Computed values

With HSE06 + spin-orbit coupling, we obtain for holes in MgPtF6 [R-3] (remark: The holes are so heavy that they may hop rather than move in bands, which the calculation assumes) a Seebeck coefficient at 600 K and a carrier concentration of 1e+18 cm⁻³ of 858 μV K⁻¹, a Seebeck coefficient at 600 K and a carrier concentration of 1e+19 cm⁻³ of 660 μV K⁻¹, a Seebeck coefficient at 600 K and a carrier concentration of 1e+20 cm⁻³ of 461 μV K⁻¹ and a Seebeck coefficient at 600 K and a carrier concentration of 1e+21 cm⁻³ of 260 μV K⁻¹. With HSE06 + spin-orbit coupling, we obtain for conduction-band electrons in MgCdSn2As4 [I-4, #82] a Seebeck coefficient at 600 K and a carrier concentration of 1e+18 cm⁻³ of -245 μV K⁻¹ and a Seebeck coefficient at 600 K and a carrier concentration of 1e+19 cm⁻³ of -96 μV K⁻¹. Calculations on p-type carriers in CdBeSe2 [I-42d, #122] with r2SCAN + spin-orbit coupling yield a Seebeck coefficient at 600 K and a carrier concentration of 1e+18 cm⁻³ of 615 μV K⁻¹, a Seebeck coefficient at 600 K and a carrier concentration of 1e+19 cm⁻³ of 418 μV K⁻¹, a Seebeck coefficient at 600 K and a carrier concentration of 1e+20 cm⁻³ of 234 μV K⁻¹ and a Seebeck coefficient at 600 K and a carrier concentration of 1e+21 cm⁻³ of 97 μV K⁻¹. Calculations on conduction-band electrons in BiInS2 [R-3m, #166] with HSE06 + spin-orbit coupling yield a Seebeck coefficient at 600 K and a carrier concentration of 1e+18 cm⁻³ of -3 μV K⁻¹, a Seebeck coefficient at 600 K and a carrier concentration of 1e+19 cm⁻³ of -3 μV K⁻¹, a Seebeck coefficient at 600 K and a carrier concentration of 1e+20 cm⁻³ of -3 μV K⁻¹ and a Seebeck coefficient at 600 K and a carrier concentration of 1e+21 cm⁻³ of -3 μV K⁻¹.